PdCuSn2 (Pnnm, No. 58); RPBE; conventional cell volume: 164.3 Å³; number of formula units Z: 2